Calculated properties

compound & space group & case & functional & remark & result \\
\hline
P-1 In4Sn3O12(001) covered by Pnma Sr2Si(010) & - & - & r2SCAN+rVV10 & - & work of separation per unit area 2.77 J m-2; shortest interatomic distance across the interface 1.68 angstrom \\
Ba2Cu(OH)6 & P21/c & - & r2SCAN+U & - & formation energy relative to the convex hull 0.0 meV/atom; ρ_calc 4.50 g/cm³ \\
Li2CuVS4 & Pma2 & - & Boltzmann equation in r2SCAN & - & relative coherence contribution to the lattice thermal conductivity at 300 K (BTE, r2SCAN) 4.97 %; r2SCAN anisotropy ratio (max/min) of the lattice thermal conductivity κL at 300 K 1.6; lattice thermal conductivity along the least conductive direction at 300 K (r2SCAN) 1.76 W/m-K; mean phonon Γ/ω (r2SCAN, 300 K) 2.9 %; directionally averaged lattice thermal conductivity κL at 300 K from the r2SCAN phonon BTE 2.29 W/m-K \\
YRu2 & P63/mmc & - & r2SCAN meta-GGA & - & single-crystal elastic constant C11 240 GPa; single-crystal elastic constant C12 174 GPa; single-crystal elastic constant C13 132 GPa; single-crystal elastic constant C33 237 GPa; single-crystal elastic constant C44 40.1 GPa \\
Pnnm RuSb2(110) on P-3m1 CaI2(0001) & - & - & r2SCAN+rVV10 with HSE06 band edges & - & valence band discontinuity ΔEv (positive if higher in RuSb2) 1.94 eV; conduction band discontinuity ΔEc (positive if higher in RuSb2) -1.81 eV \\
Ba3Al2P4 & Pnma & at 600 K & r2SCAN+rVV10 & - & 50% thermal conductivity accumulation frequency 34 cm^-1; 90% thermal conductivity accumulation frequency 132 cm^-1 \\
CaZrO3 & R-3 & - & MS-PBEl & - & computed energy gap 5.25 eV \\
K5CoPoO2 & P4/mmm & - & r2SCAN+rVV10 & - & me* 0.89 m₀ \\
(NH4)2TiP4O13 & P-1 & - & r2SCAN+rVV10 & - & heat of formation -1.83 eV atom⁻¹ \\
CaZn4 & I4/mmm & - & r2SCAN meta-GGA & - & electronic DOS at the Fermi energy 0.29 per eV per atom \\
K3NaPu2O6 & C2/m & - & r2SCAN meta-GGA & - & me* 13.00 m₀ \\
alpha-SnO & P4/nmm & N on O's site next to Na on Sn's site & r2SCAN meta-GGA & - & relative energy of the most stable configuration found at 4.24 Å separation (q = -2, closest pair set to zero) -0.62 eV; relative energy of the most stable configuration found at 4.41 Å separation (q = -2, closest pair set to zero) -0.46 eV \\
SrCaNF & R3m & - & r2SCAN meta-GGA & signs depend on the cell's orientation & ionic contribution to the clamped EO tensor element r51 -1.71 pm/V; ionic contribution to the clamped EO tensor element r22 2.02 pm/V; ionic contribution to the clamped EO tensor element r13 -1.73 pm/V; ionic contribution to the clamped EO tensor element r33 0.28 pm/V \\
Y6ScSe8 & Fm-3m & - & r2SCAN+rVV10 & - & real part of the relative permittivity at 633 nm -0.44; Im(ε) at 633 nm 1.9 \\
Li5Ca3GeN5 & P1 & - & HSE06 hybrid DFT & - & computed smallest valence-to-conduction band separation at the same k-point 2.88 eV \\
YMgZn & P-62m & - & r2SCAN meta-GGA & - & resistivity temperature coefficient α at 300 K 0.35 % per K; volume resistivity at 77 K 8.4 uOhm cm; resistivity of a 8 nm nanowire along the most favorable of the three axes at 300 K 31 uOhm cm; current-weighted electron mean free path at 300 K 4.1 nm; Drude relaxation time at 300 K 8.8 fs; electron thermal conductivity ke at 300 K (WF law) 16 W/m-K \\